Computed values

* tantalum niobium vanadium telluride TaNb2VTe8 in P-3m1, no. 164: DFT-r2SCAN (remark: the magnetic order is undecided) largest atomic moment 1.62 μB, magnetisation 0.06 T, size of the spin polarisation at Fermi level 12 %, lead of parallel spins over the best other order 1 meV per magnetic atom
* manganese chromium oxide MnCr2O6 in P42/mnm, no. 136: DFT-r2SCAN largest atomic moment 2.56 μB, magnetisation 0.97 T, size of the spin polarisation at Fermi level 100 %, lead of parallel spins over the best other order 15 meV per magnetic atom
* manganese iron oxide Mn2FeO5 in P21/m, no. 11: r2SCAN+U largest atomic moment 3.89 μB, magnetisation 0.00 T, lead of parallel spins over the best other order -55 meV per magnetic atom
* KW3Si6 in C2/m: r2SCAN+rVV10 (remark: the magnetic order is undecided) largest atomic moment 0.24 μB, size of the spin polarisation at Fermi level 0.00 %, lead of parallel spins over the best other order -2 meV per magnetic atom
* Ni5Pd3 in P4/mmm: DFT-r2SCAN (remark: the magnetic order is undecided) largest atomic moment 0.89 μB, magnetisation 0.53 T, size of the spin polarisation at Fermi level 69 %, lead of parallel spins over the best other order 2 meV per magnetic atom
* Mn2BO4 in Pnma, no. 62: r2SCAN+U (remark: the magnetic order is undecided) largest atomic moment 4.23 μB, magnetisation 0.00 T, lead of parallel spins over the best other order -0.8 meV per magnetic atom
* scandium magnesium nitride Sc2MgN in Cmcm, no. 63: DFT-r2SCAN (remark: the magnetic order is undecided) largest atomic moment 0.10 μB, magnetisation 0.08 T, size of the spin polarisation at Fermi level 17 %, lead of parallel spins over the best other order 2 meV per magnetic atom
* CrHg8P15 in P3m1: DFT-r2SCAN largest atomic moment 3.01 μB, magnetisation 0.00 T, lead of parallel spins over the best other order -5 meV per magnetic atom
* YMgCo2Ni2 in Imm2: DFT-r2SCAN largest atomic moment 1.63 μB, magnetisation 0.46 T, size of the spin polarisation at Fermi level 14 %, lead of parallel spins over the best other order 33 meV per magnetic atom
* Ag8Zn3Sc4VF28 in P-1, no. 2: DFT-r2SCAN (remark: the magnetic order is undecided) largest atomic moment 2.03 μB, magnetisation 0.05 T, lead of parallel spins over the best other order 0.0 meV per magnetic atom
* chromium tantalum oxide Cr3Ta8O24 in Pmm2, no. 25: r2SCAN+U (remark: the magnetic order is undecided) largest atomic moment 2.64 μB, magnetisation 0.09 T, size of the spin polarisation at Fermi level 1 %, lead of parallel spins over the best other order -6 meV per magnetic atom
* chromium gallium germanide CrGa4Ge in C2/m, no. 12: DFT-r2SCAN largest atomic moment 1.83 μB, magnetisation 0.00 T, size of the spin polarisation at Fermi level 0.00 %, lead of parallel spins over the best other order -11 meV per magnetic atom
* yttrium platinum chromium oxide YPtCrO5 in P212121, no. 19: r2SCAN+U (remark: the magnetic order is undecided) largest atomic moment 2.40 μB, magnetisation 0.40 T, lead of parallel spins over the best other order -1 meV per magnetic atom
* Ga2VO4 in Imma: DFT-r2SCAN largest atomic moment 2.08 μB, magnetisation 0.00 T, size of the spin polarisation at Fermi level 0.00 %, lead of parallel spins over the best other order -115 meV per magnetic atom
* vanadium ruthenium germanide VRu3Ge2 in P-3m1, no. 164: DFT-r2SCAN largest atomic moment 1.06 μB, magnetisation 0.00 T, size of the spin polarisation at Fermi level 0.00 %, lead of parallel spins over the best other order -7 meV per magnetic atom
* GdTe3 (gadolinium tritelluride) in Cmcm, no. 63: DFT-r2SCAN largest atomic moment 7.07 μB, magnetisation 0.00 T, size of the spin polarisation at Fermi level 0.00 %